First-principles data

## orthorhombic Ca2 Ge1 In1 (Fmmm)
PBE+D3 results
unit cell volume: 808.0 Å³
number of formula units Z: 8

## trigonal F6 Li2 Sn1 (P-31m)
r²SCAN+rVV10 results
unit-cell volume: 93.99 Å³
number of formula units Z: 1
volume per atom: 10.44 Å³

## cubic Re1 W3 (Pm-3n)
DFT-PBE results
volume of the unit cell (Z = 2): 126.7 Å³

## monoclinic Ce1 Na2 Sr1 Te4 (P2/m)
r²SCAN+rVV10 results
cell volume V (Z = 1): 267.4 Å³